Simulation summary

[r²SCAN] monoclinic La₄IrAu₂ (C2/m, monoclinic): minimum La–Ir interatomic distance = 2.80 Å, first-neighbor distance r(Au–Au) = 3.05 Å
[HISS+SOC] orthorhombic Hf₃WCN₃ (Amm2, orthorhombic): calculated bandgap energy = 0.00 eV
[r²SCAN] ScHfZr2N (P4/mmm): size of the Hf NMR quadrupolar coupling C_Q = 3152 MHz, highest Hf NQR frequency = 676 MHz, V_zz at the Zr nucleus = -14.0 ×10²¹ V/m², η_Q(Zr) = 0.00, size of the Zr NMR quadrupolar coupling C_Q = 59.6 MHz, highest Zr NQR frequency = 17.9 MHz
[r²SCAN] monoclinic Fe₈Co₂Ga (C2/m, monoclinic), (401) surface: surface energy γ = 2.42 J m-2
[HSE] LaRhIr2 (R-3m): calculated bandgap energy = 0.00 eV
[r²SCAN] orthorhombic Sr₃Ag₂Sn₂ (Pbcm, orthorhombic): volume per atom = 29.9 A^3/atom
[r2SCAN with HSE06 band edges] Lu2Ti4O11 (C2/c), interstitial Lu (remark: further charges may be stable): zero-phonon transition energy for hole capture by the q = +2 defect = 3.69 eV, structural relaxation energy after a defect of charge +2 captures a hole = 0.68 eV, average phonon energy for hole capture in charge state +2 = 76 meV, Huang–Rhys factor (lower bound) for hole capture in the +2 charge state = 9.0, crossing-point barrier for nonradiative multiphonon hole capture by the center in charge state +2 = 3.29 eV, free-to-bound emission peak (radiative hole capture, initial q = +2) = 3.00 eV
[r2SCAN+rVV10] rhombohedral perovskite cesium trichlorogermanate: formation energy = -1.60 eV atom⁻¹
[r²SCAN] tetragonal BaRuRhP₂ (I-4m2, tetragonal): shear modulus μ = 55.1 GPa, Young's modulus E = 140 GPa, ν = 0.27, density ρ = 6.72 g/cm3, bulk modulus = 94.9 GPa, universal anisotropic index = 1.5
[r²SCAN] monoclinic lanthanum tungsten nitride (LaWN₃) (C2/c, monoclinic): DOS effective mass m_d* of the conduction band = 3.8 m_e, effective DOS N_c (T = 300 K) = 1.8e+20 per cm³, energy separation to the next conduction band = 0.09 eV, effective mass of a hole (m*_h) = 2.7 m_e, m*_DOS,h = 6.4 m_e, VB effective density of states at room temperature = 4.1e+20 per cm³
[r2SCAN+rVV10] a-La₀.₄₉Hf₀.₂₆Ba₀.₂₅O₁.₂₂₉N₀.₁₈₄ (remark: a learned potential made the glass): density ρ = 6.65 g/cm3
[r²SCAN] monoclinic Y₂ZnGa₂ (C2/m, monoclinic): Curie point T_c = 96 K, mean-field ordering temperature = 143 K, Θ_CW = 143 K, magnon bandwidth W = 306 meV
[GGA-PBEsol] monoclinic InGa₄N₅ (Cm, monoclinic), manganese atom occupying a gallium lattice site (MnGa) (site 3 of 4), 1 in 12: total magnetization of the cell = 3.987 μ_B, maximum atom-resolved spin moment = 3.077 μ_B
[r²SCAN] Hf3Nb2Sn3 (P63/mcm): interband part of Im ε(ω) at a photon energy of 0.5 eV = 51, interband part of Im ε(ω) at a photon energy of 0.75 eV = 29, interband part of Im ε(ω) at a photon energy of 1 eV = 25, interband part of Im ε(ω) at a photon energy of 1.25 eV = 22, interband part of Im ε(ω) at a photon energy of 1.5 eV = 24, interband part of Im ε(ω) at a photon energy of 2 eV = 26
[r²SCAN] MoPt2-type WPt₂, silver atom occupying a tungsten lattice site (AgW), 1 in 9: N(E) within ~0.4 eV of E_F = 0.550 states/eV per atom
[r2SCAN+rVV10] rhombohedral C₂₁H₃₀CuF₆Sb (R3, rhombohedral): E_hull = 118 meV/atom, cohesive energy per atom = 4.51 eV atom⁻¹, density ρ = 1.96 g/cm3, ΔE_f with SOC = -0.369 eV atom⁻¹